Crystal; Space group; Case; Theory; Remark; Result
LaTa3O9; P21/m; missing La atom, at the allowed chemical potentials that minimize its formation energy; r²SCAN with HSE06 band edges; By its imaginary polar vibration the perfect crystal would distort at 0 K, and these numbers are for the undistorted form; "formation energy at the VBM for charge state +3 4.59 eV; formation energy at the VBM for charge state +1 5.25 eV; formation energy at the VBM for charge state 0 5.97 eV; formation energy at the VBM for charge state -1 6.88 eV; formation energy at the VBM for charge state -2 7.62 eV; formation energy at the VBM for charge state -3 8.72 eV"
Rb2K2P3; Cmcm; -; r²SCAN+rVV10; -; "electron effective mass along a 0.36 mₑ; m_e* along c 1.1 mₑ; conduction-band effective mass along b 24 mₑ"
Y2Ni3AuSi4; P-4m2; -; r2SCAN meta-GGA; -; "ε_1 at 633 nm 0.19; dielectric loss factor ε″ at 633 nm wavelength 13"
Tm3InS6; Pnnm; -; r2SCAN meta-GGA; -; "Bader partial charge averaged over Tm sites 1.98 e; Bader partial charge averaged over In sites 1.44 e; Bader partial charge averaged over S sites -1.23 e"
CaCu5-type GdCu5; -; -; r2SCAN meta-GGA; -; "partial DOS of Gd 5d states at E_F per eV and Gd atom 1.21; partial DOS of Gd 4f states at E_F per eV and Gd atom 0.037; partial DOS of Cu 3d states at E_F per eV and Cu atom 0.16"
Fe4Te3S; P4mm; -; r²SCAN+rVV10; -; compression modulus 26 GPa
CaH2P4O12; P21/c; 300 K; r2SCAN meta-GGA; -; isochoric volumetric heat capacity 1.86 MJ/(m³ K)
VNiGe; P21/m; -; r2SCAN meta-GGA; -; magnetic moment 0.00 μB per atom